First-principles data

Q: What does r2SCAN+U give for NiPtF₆ (R-3, #148) (T = 600 K)?
A: The a-axis phonon thermal conductivity κph is 4.7 W m⁻¹ K⁻¹, the b-axis lattice thermal conductivity is 4.7 W m⁻¹ K⁻¹ and the κph ∥ c is 6.4 W m⁻¹ K⁻¹.

Q: What does DFT (r2SCAN) give for LaBiO₂Se (P2₁/m, #11) (T = 300 K)?
A: The a-axis phonon thermal conductivity κph is 1.5 W m⁻¹ K⁻¹, the b-axis lattice thermal conductivity is 4.2 W m⁻¹ K⁻¹ and the κph ∥ c is 3.2 W m⁻¹ K⁻¹.

Task: estimate the r2SCAN+rVV10 result for Ba₄SnSb₄ (P4₂/nmc, #137) (T = 600 K).
Answer: κL 0.62 W m⁻¹ K⁻¹, isotopically pure lattice thermal conductivity 0.62 W m⁻¹ K⁻¹, κL at 100 nm grain size 0.51 W m⁻¹ K⁻¹, lattice thermal diffusivity (D_lat) 0.62 mm²/s, isochoric heat capacity per unit volume 1.00 MJ/(m³ K) and mode-heat-capacity-weighted average anharmonic linewidth as a percentage of frequency 5.0

Task: estimate the DFT (r2SCAN) result for Hf₂TiPt₄Sb₄ (I-42m, #121) (T = 300 K).
Answer: a-axis phonon thermal conductivity κph 11 W m⁻¹ K⁻¹, b-axis lattice thermal conductivity 11 W m⁻¹ K⁻¹ and κph ∥ c 9.6 W m⁻¹ K⁻¹

Q: What does DFT (r2SCAN) give for Cd₂Si₂AsP₃ (C2, #5) (T = 600 K)?
A: The a-axis phonon thermal conductivity κph is 4.5 W m⁻¹ K⁻¹, the b-axis lattice thermal conductivity is 4.4 W m⁻¹ K⁻¹ and the κph ∥ c is 4.7 W m⁻¹ K⁻¹.

Task: estimate the DFT (r2SCAN) result for BaYSi₄N₇ (P6₃mc, #186) (T = 300 K).
Answer: κL 11 W m⁻¹ K⁻¹, isotopically pure lattice thermal conductivity 11 W m⁻¹ K⁻¹, κL at 100 nm grain size 5.3 W m⁻¹ K⁻¹, lattice thermal diffusivity (D_lat) 4.9 mm²/s, isochoric heat capacity per unit volume 2.17 MJ/(m³ K) and mode-heat-capacity-weighted average anharmonic linewidth as a percentage of frequency 0.73

Task: estimate the DFT (r2SCAN) result for monoclinic double perovskite La₂MgHfO₆ (T = 600 K).
Answer: κL 2.2 W m⁻¹ K⁻¹, isotopically pure lattice thermal conductivity 2.2 W m⁻¹ K⁻¹, κL at 100 nm grain size 1.8 W m⁻¹ K⁻¹, lattice thermal diffusivity (D_lat) 0.74 mm²/s, isochoric heat capacity per unit volume 2.97 MJ/(m³ K) and mode-heat-capacity-weighted average anharmonic linewidth as a percentage of frequency 6.1

Task: estimate the DFT (r2SCAN) result for Ca3N2 (R-3c) (at 600 K).
Answer: κL 3.8 W m⁻¹ K⁻¹, isotopically pure lattice thermal conductivity 3.8 W m⁻¹ K⁻¹, κL at 100 nm grain size 3.1 W m⁻¹ K⁻¹, lattice thermal diffusivity (D_lat) 1.7 mm²/s, isochoric heat capacity per unit volume 2.20 MJ/(m³ K) and mode-heat-capacity-weighted average anharmonic linewidth as a percentage of frequency 4.4

Q: What does r2SCAN+U give for V2Si4O11 (P-1) (at 600 K)?
A: The κL is 2.0 W m⁻¹ K⁻¹, the isotopically pure lattice thermal conductivity is 2.0 W m⁻¹ K⁻¹, the κL at 100 nm grain size is 1.8 W m⁻¹ K⁻¹, the lattice thermal diffusivity (D_lat) is 0.66 mm²/s, the isochoric heat capacity per unit volume is 3.08 MJ/(m³ K) and the mode-heat-capacity-weighted average anharmonic linewidth as a percentage of frequency is 5.4.

Q: What does DFT (r2SCAN) give for PdPt₄S₈ (R-3m, #166) (T = 600 K) (remark: metallic, and in good metals electrons carry most of the heat; the lattice part leaves out scattering by electrons, so may be too high)?
A: The a-axis phonon thermal conductivity κph is 1.7 W m⁻¹ K⁻¹, the b-axis lattice thermal conductivity is 1.7 W m⁻¹ K⁻¹ and the κph ∥ c is 0.35 W m⁻¹ K⁻¹.

Task: estimate the r2SCAN+U result for NiVO₄ (C2/m, #12) (T = 300 K).
Answer: κL 10 W m⁻¹ K⁻¹, isotopically pure lattice thermal conductivity 10 W m⁻¹ K⁻¹, κL at 100 nm grain size 6.2 W m⁻¹ K⁻¹, lattice thermal diffusivity (D_lat) 3.8 mm²/s, isochoric heat capacity per unit volume 2.72 MJ/(m³ K) and mode-heat-capacity-weighted average anharmonic linewidth as a percentage of frequency 2.0

Task: estimate the DFT (r2SCAN) result for ordered In₁.₇₅Ga₀.₂₅O₃ (C2/c, #15) (T = 600 K).
Answer: a-axis phonon thermal conductivity κph 4.5 W m⁻¹ K⁻¹, b-axis lattice thermal conductivity 4.5 W m⁻¹ K⁻¹ and κph ∥ c 4.6 W m⁻¹ K⁻¹

Q: What does DFT (r2SCAN) give for Y₃CuGeS₇ (P6₃, #173) (T = 600 K)?
A: The κL is 1.1 W m⁻¹ K⁻¹, the isotopically pure lattice thermal conductivity is 1.1 W m⁻¹ K⁻¹, the κL at 100 nm grain size is 0.95 W m⁻¹ K⁻¹, the lattice thermal diffusivity (D_lat) is 0.57 mm²/s, the isochoric heat capacity per unit volume is 1.97 MJ/(m³ K) and the mode-heat-capacity-weighted average anharmonic linewidth as a percentage of frequency is 4.4.

Q: What does r2SCAN+U give for K2MnU3O11 (R-3c) (at 600 K)?
A: The κL is 1.4 W m⁻¹ K⁻¹, the isotopically pure lattice thermal conductivity is 1.4 W m⁻¹ K⁻¹, the κL at 100 nm grain size is 1.3 W m⁻¹ K⁻¹, the lattice thermal diffusivity (D_lat) is 0.52 mm²/s, the isochoric heat capacity per unit volume is 2.67 MJ/(m³ K) and the mode-heat-capacity-weighted average anharmonic linewidth as a percentage of frequency is 7.0.

Q: What does DFT (r2SCAN) give for Ba₃ZnNb₂O₉ (P-3m1, #164) (T = 300 K)?
A: The a-axis phonon thermal conductivity κph is 4.0 W m⁻¹ K⁻¹, the b-axis lattice thermal conductivity is 4.0 W m⁻¹ K⁻¹ and the κph ∥ c is 3.5 W m⁻¹ K⁻¹.

Task: estimate the DFT (r2SCAN) result for BaAu₂O₄ (I4₁/a, #88) (T = 600 K).
Answer: κL 5.5 W m⁻¹ K⁻¹, isotopically pure lattice thermal conductivity 5.5 W m⁻¹ K⁻¹, κL at 100 nm grain size 3.8 W m⁻¹ K⁻¹, lattice thermal diffusivity (D_lat) 2.2 mm²/s, isochoric heat capacity per unit volume 2.53 MJ/(m³ K) and mode-heat-capacity-weighted average anharmonic linewidth as a percentage of frequency 3.4

Task: estimate the DFT (r2SCAN) result for ZnRuTeO₆ (P4₂nm, #102) (T = 300 K).
Answer: κL 17 W m⁻¹ K⁻¹, isotopically pure lattice thermal conductivity 17 W m⁻¹ K⁻¹, κL at 100 nm grain size 9.4 W m⁻¹ K⁻¹, lattice thermal diffusivity (D_lat) 6.0 mm²/s, isochoric heat capacity per unit volume 2.82 MJ/(m³ K) and mode-heat-capacity-weighted average anharmonic linewidth as a percentage of frequency 1.0

Task: estimate the DFT (r2SCAN) result for LaPtO₃ (Pbcm, #57) (T = 600 K).
Answer: κL 2.5 W m⁻¹ K⁻¹, isotopically pure lattice thermal conductivity 2.5 W m⁻¹ K⁻¹, κL at 100 nm grain size 2.0 W m⁻¹ K⁻¹, lattice thermal diffusivity (D_lat) 0.95 mm²/s, isochoric heat capacity per unit volume 2.61 MJ/(m³ K) and mode-heat-capacity-weighted average anharmonic linewidth as a percentage of frequency 5.1

Task: estimate the DFT (r2SCAN) result for GdLu₇O₁₂ (I2₁2₁2₁, #24) (T = 600 K).
Answer: κL 5.8 W m⁻¹ K⁻¹, isotopically pure lattice thermal conductivity 5.8 W m⁻¹ K⁻¹, κL at 100 nm grain size 3.7 W m⁻¹ K⁻¹, lattice thermal diffusivity (D_lat) 2.1 mm²/s, isochoric heat capacity per unit volume 2.77 MJ/(m³ K) and mode-heat-capacity-weighted average anharmonic linewidth as a percentage of frequency 3.0

Q: What does r2SCAN+U give for inverse trirutile Cr₂MoO₆ (T = 600 K)?
A: The κL is 10 W m⁻¹ K⁻¹, the isotopically pure lattice thermal conductivity is 10 W m⁻¹ K⁻¹, the κL at 100 nm grain size is 7.2 W m⁻¹ K⁻¹, the lattice thermal diffusivity (D_lat) is 2.8 mm²/s, the isochoric heat capacity per unit volume is 3.66 MJ/(m³ K) and the mode-heat-capacity-weighted average anharmonic linewidth as a percentage of frequency is 2.6.

Task: estimate the r2SCAN+U result for Ba₃FeRhO₆ (R-3c, #167) (T = 600 K).
Answer: a-axis phonon thermal conductivity κph 2.0 W m⁻¹ K⁻¹, b-axis lattice thermal conductivity 2.0 W m⁻¹ K⁻¹ and κph ∥ c 3.8 W m⁻¹ K⁻¹

Task: estimate the DFT (r2SCAN) result for BaCu₂(AsO₄)₂ (P2₁/c, #14) (T = 300 K).
Answer: a-axis phonon thermal conductivity κph 1.7 W m⁻¹ K⁻¹, b-axis lattice thermal conductivity 0.96 W m⁻¹ K⁻¹ and κph ∥ c 1.4 W m⁻¹ K⁻¹

Task: estimate the r2SCAN+rVV10 result for CsMnS₃ (P-1, #2) (T = 300 K) (remark: metallic, and in good metals electrons carry most of the heat; the lattice part leaves out scattering by electrons, so may be too high).
Answer: a-axis phonon thermal conductivity κph 1.1 W m⁻¹ K⁻¹, b-axis lattice thermal conductivity 0.67 W m⁻¹ K⁻¹ and κph ∥ c 0.47 W m⁻¹ K⁻¹

Task: estimate the DFT (r2SCAN) result for NaLa2IrO6 (P21/c) (at 300 K).
Answer: κL 3.1 W m⁻¹ K⁻¹, isotopically pure lattice thermal conductivity 3.1 W m⁻¹ K⁻¹, κL at 100 nm grain size 2.2 W m⁻¹ K⁻¹, lattice thermal diffusivity (D_lat) 1.2 mm²/s, isochoric heat capacity per unit volume 2.53 MJ/(m³ K) and mode-heat-capacity-weighted average anharmonic linewidth as a percentage of frequency 2.7